Simulation summary

Within r2SCAN+rVV10, NiPdS$_{4}$ [No. 15] is found to have an interband transition threshold of 0.41 eV, an α$_{s}$ (opaque sample) of 62 %, a VLT (10 nm film) of 44 %, a hyperbolic bandwidth of 0.00 eV and a mean interband ε″ (800–2500 nm) of 12.
LaPtTe [No. 12] was studied in r2SCAN+rVV10, where its interband transition threshold equals 0.68 eV, its α$_{s}$ (opaque sample) equals 58 %, its VLT (10 nm film) equals 29 %, its hyperbolic bandwidth equals 0.00 eV and its mean interband ε″ (800–2500 nm) equals 4.3.